At the r²SCAN+rVV10 level, melt-quenched amorphous Ti<sub>0.82</sub>Al<sub>0.18</sub>O<sub>1.91</sub> (remark: a learned potential made the glass) shows a Cahill-Pohl lower limit to the thermal conductivity at 300 K of 1.3 W/(m·K), a Cahill-Pohl lower limit to the thermal conductivity at high T of 1.6 W/(m·K), a longitudinal elastic wave speed of 6.94 km/s and a transverse sound speed cT of 3.63 km/s.

According to r²SCAN+rVV10, glassy (TiO2)0.857(Bi2O3)0.143 (remark: a learned potential made the glass) has a Cahill-Pohl lower limit to the thermal conductivity at 300 K of 0.94 W/(m·K), a Cahill-Pohl lower limit to the thermal conductivity at high T of 1.1 W/(m·K), a longitudinal elastic wave speed of 4.93 km/s and a transverse sound speed cT of 2.64 km/s.

At the r²SCAN+rVV10 level, glassy Sb15Te85 (at.%) (remark: a learned potential made the glass; its conductivities tend to be high) shows a Cahill-Pohl lower limit to the thermal conductivity at 300 K of 0.22 W/(m·K), a Cahill-Pohl lower limit to the thermal conductivity at high T of 0.23 W/(m·K), a longitudinal elastic wave speed of 2.18 km/s and a transverse sound speed cT of 1.13 km/s.

According to r²SCAN+rVV10, amorphous Zn75In17Sn8 oxide (remark: a learned potential made the glass) has a Cahill-Pohl lower limit to the thermal conductivity at 300 K of 0.92 W/(m·K), a Cahill-Pohl lower limit to the thermal conductivity at high T of 1.0 W/(m·K), a longitudinal elastic wave speed of 5.06 km/s and a transverse sound speed cT of 2.45 km/s.

At the r²SCAN+rVV10 level, glassy Ag8Si29S63 (at.%) (remark: a learned potential made the glass; its conductivities tend to be high) shows a Cahill-Pohl lower limit to the thermal conductivity at 300 K of 0.51 W/(m·K), a Cahill-Pohl lower limit to the thermal conductivity at high T of 0.53 W/(m·K), a longitudinal elastic wave speed of 3.75 km/s and a transverse sound speed cT of 2.06 km/s.

At the r²SCAN+rVV10 level, glassy Ge44Te56 (at.%) (remark: a learned potential made the glass; its conductivities tend to be high) shows a Cahill-Pohl lower limit to the thermal conductivity at 300 K of 0.29 W/(m·K), a Cahill-Pohl lower limit to the thermal conductivity at high T of 0.29 W/(m·K), a longitudinal elastic wave speed of 2.47 km/s and a transverse sound speed cT of 1.38 km/s.

At the r²SCAN+rVV10 level, glassy (La2O3)0.313(Al2O3)0.214(HfO2)0.26(SiO2)0.214 (remark: a learned potential made the glass) shows a Cahill-Pohl lower limit to the thermal conductivity at 300 K of 0.89 W/(m·K), a Cahill-Pohl lower limit to the thermal conductivity at high T of 0.99 W/(m·K), a longitudinal elastic wave speed of 5.03 km/s and a transverse sound speed cT of 2.62 km/s.

At the r²SCAN+rVV10 level, glassy Hf0.38Zr0.29La0.21Mg0.12O0.888N0.592 (remark: a learned potential made the glass) shows a Cahill-Pohl lower limit to the thermal conductivity at 300 K of 0.87 W/(m·K), a Cahill-Pohl lower limit to the thermal conductivity at high T of 0.96 W/(m·K), a longitudinal elastic wave speed of 4.86 km/s and a transverse sound speed cT of 2.58 km/s.

According to r²SCAN+rVV10, amorphous LiNbO3 (remark: a learned potential made the glass) has a Cahill-Pohl lower limit to the thermal conductivity at 300 K of 0.93 W/(m·K), a Cahill-Pohl lower limit to the thermal conductivity at high T of 1.0 W/(m·K), a longitudinal elastic wave speed of 4.79 km/s and a transverse sound speed cT of 2.66 km/s.

At the r²SCAN+rVV10 level, amorphous In50Ga35Zn9Al6 oxide (remark: a learned potential made the glass) shows a Cahill-Pohl lower limit to the thermal conductivity at 300 K of 0.92 W/(m·K), a Cahill-Pohl lower limit to the thermal conductivity at high T of 1.0 W/(m·K), a longitudinal elastic wave speed of 5.00 km/s and a transverse sound speed cT of 2.55 km/s.

At the r²SCAN+rVV10 level, glassy (La2O3)0.418(HfO2)0.44(PbO)0.071(TeO2)0.071 (remark: a learned potential made the glass) shows a Cahill-Pohl lower limit to the thermal conductivity at 300 K of 0.71 W/(m·K), a Cahill-Pohl lower limit to the thermal conductivity at high T of 0.76 W/(m·K), a longitudinal elastic wave speed of 4.24 km/s and a transverse sound speed cT of 2.18 km/s.

According to r²SCAN+rVV10, glassy (Ga2O3)0.46(ZnO)0.54 (remark: a learned potential made the glass) has a Cahill-Pohl lower limit to the thermal conductivity at 300 K of 0.99 W/(m·K), a Cahill-Pohl lower limit to the thermal conductivity at high T of 1.1 W/(m·K), a longitudinal elastic wave speed of 5.23 km/s and a transverse sound speed cT of 2.71 km/s.

At the r²SCAN+rVV10 level, glassy (SiO2)0.667(B2O3)0.13(TiO2)0.203 (remark: a learned potential made the glass) shows a Cahill-Pohl lower limit to the thermal conductivity at 300 K of 0.92 W/(m·K), a Cahill-Pohl lower limit to the thermal conductivity at high T of 1.0 W/(m·K), a longitudinal elastic wave speed of 5.00 km/s and a transverse sound speed cT of 3.00 km/s.

According to r²SCAN+rVV10, glassy (HfO2)0.559(SiO2)0.301(La2O3)0.075(TiO2)0.065 (remark: a learned potential made the glass) has a Cahill-Pohl lower limit to the thermal conductivity at 300 K of 0.91 W/(m·K), a Cahill-Pohl lower limit to the thermal conductivity at high T of 1.0 W/(m·K), a longitudinal elastic wave speed of 4.89 km/s and a transverse sound speed cT of 2.56 km/s.

At the r²SCAN+rVV10 level, glassy (La2O3)0.609(Al2O3)0.13(ZrO2)0.174(HfO2)0.087 (remark: a learned potential made the glass) shows a Cahill-Pohl lower limit to the thermal conductivity at 300 K of 0.77 W/(m·K), a Cahill-Pohl lower limit to the thermal conductivity at high T of 0.84 W/(m·K), a longitudinal elastic wave speed of 4.61 km/s and a transverse sound speed cT of 2.36 km/s.

At the r²SCAN+rVV10 level, glassy La0.54Y0.24Al0.22O0.629N0.581 (remark: a learned potential made the glass) shows a Cahill-Pohl lower limit to the thermal conductivity at 300 K of 0.74 W/(m·K), a Cahill-Pohl lower limit to the thermal conductivity at high T of 0.81 W/(m·K), a longitudinal elastic wave speed of 4.70 km/s and a transverse sound speed cT of 2.36 km/s.

At the r²SCAN+rVV10 level, glassy (TiO2)0.59(PbO)0.41 (remark: a learned potential made the glass) shows a Cahill-Pohl lower limit to the thermal conductivity at 300 K of 0.67 W/(m·K), a Cahill-Pohl lower limit to the thermal conductivity at high T of 0.70 W/(m·K), a longitudinal elastic wave speed of 3.71 km/s and a transverse sound speed cT of 1.91 km/s.

At the r²SCAN+rVV10 level, glassy (SiO2)0.718(K2O)0.176(MgO)0.106 (remark: a learned potential made the glass; the cells have voids) shows a Cahill-Pohl lower limit to the thermal conductivity at 300 K of 0.83 W/(m·K), a Cahill-Pohl lower limit to the thermal conductivity at high T of 0.91 W/(m·K), a longitudinal elastic wave speed of 4.82 km/s and a transverse sound speed cT of 2.78 km/s.

According to r²SCAN+rVV10, glassy (SiO2)0.63(MgO)0.37 (remark: a learned potential made the glass) has a Cahill-Pohl lower limit to the thermal conductivity at 300 K of 1.2 W/(m·K), a Cahill-Pohl lower limit to the thermal conductivity at high T of 1.4 W/(m·K), a longitudinal elastic wave speed of 6.36 km/s and a transverse sound speed cT of 3.62 km/s.

According to r²SCAN+rVV10, glassy (ZrO2)0.642(SiO2)0.305(Y2O3)0.053 (remark: a learned potential made the glass) has a Cahill-Pohl lower limit to the thermal conductivity at 300 K of 1.0 W/(m·K), a Cahill-Pohl lower limit to the thermal conductivity at high T of 1.2 W/(m·K), a longitudinal elastic wave speed of 5.71 km/s and a transverse sound speed cT of 3.08 km/s.

According to r²SCAN+rVV10, glassy Ge26Sb29Te24Se21 (at.%) (remark: a learned potential made the glass; its conductivities tend to be high) has a Cahill-Pohl lower limit to the thermal conductivity at 300 K of 0.29 W/(m·K), a Cahill-Pohl lower limit to the thermal conductivity at high T of 0.30 W/(m·K), a longitudinal elastic wave speed of 2.51 km/s and a transverse sound speed cT of 1.38 km/s.

At the r²SCAN+rVV10 level, glassy B42Si29H16N13 (2.162 g/cm3) (remark: a learned potential made the glass) shows a Cahill-Pohl lower limit to the thermal conductivity at 300 K of 1.5 W/(m·K), a Cahill-Pohl lower limit to the thermal conductivity at high T of 2.1 W/(m·K), a longitudinal elastic wave speed of 8.79 km/s and a transverse sound speed cT of 5.20 km/s.

According to r²SCAN+rVV10, amorphous As17Ge10Se73 (remark: a learned potential made the glass; its conductivities tend to be high) has a Cahill-Pohl lower limit to the thermal conductivity at 300 K of 0.24 W/(m·K), a Cahill-Pohl lower limit to the thermal conductivity at high T of 0.24 W/(m·K), a longitudinal elastic wave speed of 2.06 km/s and a transverse sound speed cT of 1.08 km/s.

According to r²SCAN+rVV10, glassy Si0.65Al0.3Ca0.05O0.686N0.743 (remark: a learned potential made the glass) has a Cahill-Pohl lower limit to the thermal conductivity at 300 K of 1.4 W/(m·K), a Cahill-Pohl lower limit to the thermal conductivity at high T of 1.9 W/(m·K), a longitudinal elastic wave speed of 8.39 km/s and a transverse sound speed cT of 4.80 km/s.